DFT results

r2SCAN gives orthorhombic PtNiV [Imm2, No. 44] a per-atom electron population of the occupied V(3d) states of 3.9, a band center ε_3d − E_F of occupied V states of -2.17 eV, a per-atom electron population of the occupied Ni(3d) states of 8.8, a band center ε_3d − E_F of occupied Ni states of -1.86 eV, a per-atom electron population of the occupied Pt(5d) states of 8.9 and a band center ε_5d − E_F of occupied Pt states of -4.35 eV.

r2SCAN predicts that BiCm3Ru4O14 [C2] has an average Bader charge of Bi of 1.99 e, an average QTAIM charge on Cm of 2.15 e, an average Bader charge of Ru of 1.88 e and an average Bader charge of O of -1.14 e.

r2SCAN gives monoclinic AgSb [C2/m, No. 12] a computed electronic band gap E_g with SOC included of 0.00 eV.

PBEsol predicts that trigonal Cd2AgY3 [P-3m1, No. 164] has a cell volume per atom of 24.3 Å³/atom.

HSE06 + spin-orbit coupling gives electrons in 3R β-copper(I) thiocyanate a (PF/τ)_max (300 K) of 27 ×10¹⁰ W/(m K² s), a (PF/τ)_max (600 K) of 63 ×10¹⁰ W/(m K² s) and a (PF/τ)_max (900 K) of 90 ×10¹⁰ W/(m K² s).

r2SCAN+rVV10 with HSE06 band edges predicts that tetragonal praseodymium oxybromide (001) on a cubic silicon (100) substrate (remark: 4f levels left out) has an E_v(film) - E_v(substrate) of -3.00 eV and an E_c(film) - E_c(substrate) of 1.27 eV.

PBEsol+DMFT gives cubic SnRu2Mn [Fm-3m, No. 225] (remark: not the ground state) a largest screened d-shell local moment in the paramagnetic phase of 3.452 Bohr magnetons and a max. instantaneous d moment of 3.646 Bohr magnetons.

SevenNet-l3i5 (machine-learned potential) gives tetragonal ordered In0.5Al0.5Ni [P4/mmm, No. 123] a softest optical mode frequency at q = 0 (negative if unstable) of 102.8 cm⁻¹.

HSE06 predicts that monoclinic ZrHgCu2S2Te2 [C2, No. 5] (uniaxially strained by -2.25% along [001]) has a computed energy gap of 1.04 eV.

r2SCAN gives Co2ZnGa5 [P42/m] a modulus of rigidity (G) of 71.6 GPa, an E-modulus of 177 GPa, a Poisson's ratio σ of 0.24, a mass per unit volume of 7.26 g cm⁻³, a bulk modulus under hydrostatic loading of 112 GPa and a universal anisotropy index (5G_V/G_R + K_V/K_R − 6) of 0.40.

HSE06 + spin-orbit coupling gives holes in tetragonal Ba9Ge4O [I4/m, No. 87] a Seebeck coefficient S at T = 900 K and doping concentration 1e+18 cm⁻³ of -188 μV K⁻¹, a Seebeck coefficient S at T = 900 K and doping concentration 1e+20 cm⁻³ of 283 μV K⁻¹ and a Seebeck coefficient S at T = 900 K and doping concentration 1e+21 cm⁻³ of 158 μV K⁻¹.

r2SCAN predicts that SrCuInS3 [Cmcm] has an E_above_hull of 79 meV per atom, a cohesive energy of the solid of 3.99 eV per atom and a mass per unit volume of 4.81 g cm⁻³.

PBEsol gives trigonal YLi3As2 [P-3m1, No. 164] a softest optical mode frequency at q = 0 (negative if unstable) of 128.9 cm⁻¹.

r2SCAN+rVV10 predicts that Tl5BiSe4 [C2/m] has an E_above_hull of 26 meV per atom, a cohesive energy of the solid of 2.95 eV per atom, a mass per unit volume of 8.40 g cm⁻³ and a formation energy per atom including spin-orbit coupling of -0.355 eV per atom.

r2SCAN predicts that monoclinic AgAsO3 [C2/m, No. 12] has a conduction-band effective mass of 0.30 mₑ.

r2SCAN + spin-orbit coupling gives K2AgP [Cmcm] (remark: The undoped crystal's own electrons and holes change the coefficient by 10 μV/K or more up to 10¹⁸ per cm³ at 900 K, and the second set's often at heavier doping and lower temperature too. Those values hang on the gap, and on giving electrons and holes the same relaxation time. r2SCAN usually makes a gap too narrow. HSE06 gives these bands a gap of 1.83 eV) a σ_aa/τ at zero doping and T = 900 K of 0.00071 ×10¹⁸ per Ω m s, a b-axis electrical conductivity per relaxation time σ/τ of the undoped material at 900 K of 0.00066 ×10¹⁸ per Ω m s and an undoped conductivity σ along lattice vector c divided by scattering time τ at 900 K of 0.0031 ×10¹⁸ per Ω m s.

r2SCAN gives monoclinic AuCo3La3 [P21/m, No. 11] an E_above_hull of 117 meV per atom, a cohesive energy of the solid of 4.38 eV per atom, a mass per unit volume of 7.80 g cm⁻³ and a formation energy per atom including spin-orbit coupling of -0.187 eV per atom.

r2SCAN+rVV10 predicts that triclinic C16H15BrN2OS2 [P-1, No. 2] has a cell volume per atom of 10.5 Å³/atom.

r2SCAN+rVV10 gives monoclinic OsBr6F2 [P21/c, No. 14] a hole DOS mass m_dh of 4.7 mₑ, an effective density of states at the valence band edge at 300 K of 2.5e+20 per cm³ and a separation of the two highest valence bands in the VBM spin channel of 0.00 eV.

r2SCAN predicts that monoclinic Pt2Ca6N [P21/c, No. 14] has a magnetic moment per atom of 0.00 μ_B/atom.

BEEF-vdW gives tetragonal NiPt2Ta [I4/mmm, No. 139] a D(E) averaged from about 0.4 eV below to about 0.4 eV above E_F of 0.516 states/eV per atom.

HSE06 predicts that SrGaAlSe4 [P4/nbm] has a computed energy gap of 2.78 eV.

r2SCAN gives orthorhombic Ir2BaSi2 [Fddd, No. 70] a mean atoms-in-molecules (AIM) basin volume for Ba of 24.7 Å^3, a mean atoms-in-molecules (AIM) basin volume for Ir of 25.8 Å^3 and a mean atoms-in-molecules (AIM) basin volume for Si of 13.0 Å^3.

r2SCAN predicts that In5GaS7 [P21/m] has an E_above_hull of 67 meV per atom, a cohesive energy of the solid of 3.41 eV per atom and a mass per unit volume of 4.84 g cm⁻³.

r2SCAN+rVV10 with HSE06 band edges gives a missing H atom in triclinic C17H17ClN2O3 [P-1, No. 2] (site multiplicity 2, Wyckoff letter i, coordinates 0.14, 0.57, 0.31) (remark: further charges may be stable) a zero-phonon line for electron capture in charge state +1 of 3.10 eV, an E_rel (e⁻ capture at q = +1) of 0.27 eV, an average vibrational quantum for electron capture by a centre of charge +1 of 104 meV, a classical NMP barrier (e⁻ capture, initial charge state +1) of 7.48 eV, a luminescence band maximum for radiative capture of an electron by the defect with charge +1 of 2.83 eV and a PL band width W(300 K) for electron capture by the +1 state of 0.40 eV.

r2SCAN+rVV10 shifted to the HSE06 gap predicts that C4H7Cl3O [P21/c] has a threshold energy for direct absorption of 1 per micrometer of 6.82 eV, a computed absorption threshold measured from the band-gap energy of 1.61 eV, a threshold energy for direct absorption of 10 per micrometer of 7.38 eV, an optical absorption coefficient for vertical transitions at a wavelength of 589 nm of 0.00 per μm and an ideal solar cell efficiency for a 0.5 μm thick absorber with direct absorption only of 0.0 %.

rVV10 gives monoclinic C12H16CdN2S8 [C2/m, No. 12] (under biaxial strain of +0.8% in the (010) plane) a strain energy E_s of 0.182 meV per atom and an average of the two in-plane principal stresses (tension taken as positive) of 0.222 GPa.

HSE06 predicts that tetragonal MgRbAs [P4/nmm, No. 129] has a computed energy gap of 1.78 eV.

r2SCAN predicts that tetragonal Rh2LaSbAs [P4/nmm, No. 129] has an average Bader charge of La of 1.60 e, an average Bader charge of Rh of -0.62 e, an average Bader charge of Sb of -0.04 e and an average Bader charge of As of -0.31 e.

r2SCAN gives Ni8ZnSn2 [Immm] a N(E_F) of 0.87 per eV per atom.

r2SCAN predicts that Sr5Bi2O2 [Ima2] has a magnetic moment per atom of 0.00 μ_B/atom.

r2SCAN gives rhombohedral In2CoFe4 [R-3m, No. 166] a modulus of rigidity (G) of 55 GPa and an E-modulus of 145 GPa.